DFT results

r2SCAN meta-GGA predicts that the (130) surface of ZnSc6S4 [Cmcm] (remark: on (130), next to Sc) has a r²SCAN barrier height ΔE‡ for dissociating adsorbed NH$_3$ of 0.52 eV and a NH$_3$ dissociation TS energy (r2SCAN) of -0.494 eV.
r2SCAN meta-GGA gives the Ba$_3$Ca$_2$As$_3$ (0001) surface [P6$_3$/mcm] (remark: on (0001), N next to Ba and Ca, H to As, Ba and Ca) a r²SCAN barrier height ΔE‡ for dissociating adsorbed NH$_3$ of 0.80 eV and a NH$_3$ dissociation TS energy (r2SCAN) of -0.1 eV.